When Ru₈Ag₈O₂₇ (space group C222, no. 21) is calculated with r2SCAN, the crystal density is 6.78 g/cm³, the ΔE vs. competing phases is 25 meV per atom, the E_coh per atom is 4.22 eV per atom and the density of states at the Fermi energy is 0.40 per eV per atom. When a pair made of cadmium at the gallium position and iron at the gallium position in wurtzite gallium mononitride is calculated with HSE06, the net magnetic moment of the defect with charge 0 is 4 μ_B and the net magnetic moment of the defect with charge -1 is 5 μ_B. When the SiGe(110)–Ca₅Ge₃ interface is calculated with r2SCAN, the interface energy per unit area is 0.344 J/m^2. We ran r2SCAN+rVV10 on a bilayer with MgI₂ on top of MoSi₂N₄ and found that its adhesion energy is 13.3 meV Å⁻², its interlayer distance is 3.58 Å and its interface dipole Δ is 0.0392 eV.